Calculated properties

According to PBEsol, Al3Ga3InAs7 (R3m) (-2.25% biaxial strain in the (0001) plane, other dimensions held) has a mean electron effective mass of 0.06 m_e.

At the r²SCAN+rVV10 level, PuAgCs2Br6 (Fm-3m) shows a mean electron effective mass of 8.30 m_e.

According to r²SCAN, Na2ZrGeS5 (Cmc21) has a mean electron effective mass of 0.43 m_e.

According to r²SCAN, Al2InN3 (Cmc2_1) has a mean electron effective mass of 0.28 m_e.

At the PBEsol level, NaB6C (Amm2) shows a mean electron effective mass of 0.35 m_e.

According to HISS, ZnBeS2 (Pna2_1) (remark: doubtful) has a mean electron effective mass of 0.44 m_e.

At the PBEsol level, SnZrLaKO6 (I-4) (+2% biaxial strain in the (110) plane) (remark: doubtful) shows a mean electron effective mass of 0.67 m_e.

At the r²SCAN+rVV10 level, Na4KGeAs3 (Pnma) shows a mean electron effective mass of 0.54 m_e.

According to r²SCAN+rVV10, C10H10CaO8S2 (P-1) has a mean electron effective mass of 2.40 m_e.

At the r²SCAN level, lutetium oxyhydride (LuHO) (F-43m) shows a mean electron effective mass of 0.62 m_e.

At the r²SCAN+D3(BJ) level, C52H46S4 (P-1) (remark: doubtful) shows a mean electron effective mass of 2.38 m_e.

At the r²SCAN+rVV10 level, AlInZnTe4 (I-4) shows a mean electron effective mass of 0.41 m_e.

At the r²SCAN level, RbTl4F5 (I4/m) shows a mean electron effective mass of 0.77 m_e.

At the r²SCAN+D3(BJ) level, KH2I (Pmmn) shows a mean electron effective mass of 0.49 m_e.

According to r²SCAN+rVV10, SbAsTeSe2 (R3m) has a mean electron effective mass of 0.14 m_e.

According to r²SCAN+U, VCrLiO4 (Imma) has a mean electron effective mass of 4.10 m_e.

According to r²SCAN, Nb2LiNaS4 (P-3m1) has a mean electron effective mass of 0.61 m_e.

At the PBEsol level, HfMgF6 (Fm-3m) shows a mean electron effective mass of 0.61 m_e.

According to r²SCAN, PtCuO2 (Pmna) has a mean electron effective mass of 1.50 m_e.

At the r²SCAN+rVV10 level, C10H15Br2Cl3O (P2_1) shows a mean electron effective mass of 5.10 m_e.

At the r²SCAN+rVV10 level, ScNa3K3Cl8 (R-3m) shows a mean electron effective mass of 14.00 m_e.

At the r²SCAN level, FeScSrBaO6 (F-43m) (remark: not the ground state) shows a mean electron effective mass of 0.93 m_e.

According to r²SCAN, ν-dysprosium borate (P-1) has a mean electron effective mass of 2.50 m_e.

According to HSEsol, KCuH3 (I4/mmm) (remark: doubtful) has a mean electron effective mass of 0.30 m_e.

According to r²SCAN, PdCuTeO6 (C2/c) has a mean electron effective mass of 2.90 m_e.

At the r²SCAN+rVV10 level, C5H12ClNO (P2_1/c) shows a mean electron effective mass of 1.70 m_e.

According to r²SCAN, HgNb2O6 (C2/m) has a mean electron effective mass of 0.97 m_e.

According to r²SCAN, double half-Heusler NiFeTi2Sb2 has a mean electron effective mass of 1.30 m_e.

According to r²SCAN, Ag2KPCl6 (R3) (+2% biaxial strain in the (0001) plane) (remark: doubtful) has a mean electron effective mass of 2.06 m_e.

According to PBEsol, scheelite zirconium germanate (-1.5% biaxial strain in the (001) plane) has a mean electron effective mass of 0.87 m_e.

At the WC level, Bi2Au3KRb2 (R-3m) shows a mean electron effective mass of 0.39 m_e.

At the r²SCAN level, TiMgSi2O7 (C2) (remark: doubtful) shows a mean electron effective mass of 5.26 m_e.